Computed values

formula & symmetry & theory & result & measured \\
\hline
La$_{2}$HTe$_{2}$F & P$\bar{6}$m2 & r²SCAN shifted to the HSE06 gap & ordinary refractive index at 589 nm 2.94; RI at 589 nm (along c) 3.07 & - \\
lanthanum(III) fluoride (LaF$_{3}$) & P6$_{3}$/mmc & r2SCAN & shear modulus G 35 GPa; tensile modulus 96 GPa & LaF3 (P-3c1): shear modulus 46 GPa, Young's modulus 120 GPa \\